At the r²SCAN+rVV10 level, 2H-molybdenum diselenide in P63/mmc, No. 194 shows a cell volume V (6 atoms) of 125.4 Å³ and a volume per atom of 20.90 Å³.
According to DFT (r2SCAN), La6CoIn2 in C2/m has a volume of the conventional unit cell (18 atoms) of 572.6 Å³.